At the r²SCAN level, monoclinic Cu₂SnSTeSe (P2₁, No. 4) shows a mass per unit volume of 5.624 g/cc, a mean nearest-neighbor separation of 2.392 Å, a unit-cell parameter a of 6.989 Å, a lattice parameter b of 6.703 Å, a c-axis length of 7.012 Å and a β angle of the conventional unit cell of 119.4 deg. At the r²SCAN level, monoclinic La₄BiO₄I (C2/m, No. 12) shows a mass per unit volume of 6.85 g/cc, an energy relative to competing phases of 13 meV atom⁻¹ and a cohesive energy (E_coh) of 6.15 eV atom⁻¹. At the r²SCAN level, monoclinic Ba₂SrAl₂As₄ (C2/m, No. 12) shows a mass per unit volume of 4.649 g/cc, a mean nearest-neighbor separation of 2.716 Å, a unit-cell parameter a of 16.40 Å, a lattice parameter b of 4.193 Å, a c-axis length of 7.964 Å and a β angle of the conventional unit cell of 111.0 deg. At the r²SCAN+rVV10 level, amorphous Hf74Ti18Si8 oxide (remark: a learned potential made the glass) shows a mass density ρ_m of 7.846 g/cc, a Young's modulus (Y) of 127.304 GPa, a mean coordination of the cations of 6.010, a mean bond distance of 2.048 Å and a formation energy of -3.575 eV atom⁻¹. According to r²SCAN+rVV10, a-ZnO-In₂O₃-Al₂O₃ (molar ratio 70.1:20.1:9.7) (remark: a learned potential made the glass) has a dens. of 5.62 g/cc. At the r²SCAN level, hexagonal LaZr₃ (P-6m2, No. 187) shows a mass per unit volume of 6.611 g/cc, a mean nearest-neighbor separation of 3.190 Å, a unit-cell parameter a of 3.309 Å, a c-axis length of 10.93 Å and a mean distance d_avg of the 12 nearest atoms from the La site of 3.416 Å. At the r²SCAN+rVV10 level, Ti2SeS2 (Cmc21) shows a mass per unit volume of 4.37 g/cc, an energy relative to competing phases of -4 meV atom⁻¹, a cohesive energy (E_coh) of 5.32 eV atom⁻¹ and a DOS at the Fermi level of 0.42 per eV per atom. According to r²SCAN, monoclinic Li₂Cu₄S₃ (C2/m, No. 12) has a mass per unit volume of 4.39 g/cc, an energy relative to competing phases of 28 meV atom⁻¹ and a cohesive energy (E_coh) of 3.69 eV atom⁻¹. According to r²SCAN, Nb3In (Pm-3n) (+0.5% biaxial strain in the (110) plane) has a mass per unit volume of 8.733 g/cc, a mean nearest-neighbor separation of 2.722 Å, a minimum first-shell distance around Nb of 2.632 Å, a largest Nb–ligand distance in the first coordination shell of 3.284 Å and a relative change in the (110) interplanar spacing of -0.995 %. According to GGA-PBEsol, OsAgO4 (I-4) (remark: doubtful) has a mass per unit volume of 5.129 g/cc, a unit-cell parameter a of 6.490 Å, a c-axis length of 5.566 Å and a mean distance d_avg of the 4 nearest atoms from the Os site of 1.754 Å. At the r²SCAN+rVV10 level, tetragonal FeCuAsI (P4/nmm, No. 129) shows a mass per unit volume of 6.42 g/cc, an energy relative to competing phases of 176 meV atom⁻¹, a cohesive energy (E_coh) of 3.41 eV atom⁻¹ and a DOS at the Fermi level of 0.32 per eV per atom. According to r²SCAN, monoclinic AlRhO₃ (C2/m, No. 12) has a mass per unit volume of 5.60 g/cc, an energy relative to competing phases of 91 meV atom⁻¹ and a cohesive energy (E_coh) of 5.54 eV atom⁻¹.